DFT results

InPd12Sc3 (P4/mmm) / DFT (r2SCAN) / n(In 5p) per atom summed over filled states: 1.9 / band center ε_5p − E_F of occupied In states: -3.69 eV
Pb3OSeS (P21/m) / r2SCAN+rVV10 / n(Se 4p) per atom summed over filled states: 4.6 / occupied Se 4p band center relative to the valence band maximum: -1.92 eV / n(S 3p) per atom summed over filled states: 4.6 / occupied S 3p band center relative to the valence band maximum: -2.53 eV